Computed values

the study of adsorption in HSE06 (starting from r2SCAN's structures) run on RuIr3Zn12 (space group P-6m2), (0001) surface (remark: on one of two sides that nearly tie) finished: adsorption energy of CH3 by HSE06 = 0.86 eV, adsorption energy of C less that of CH3 by HSE06 = 2.96 eV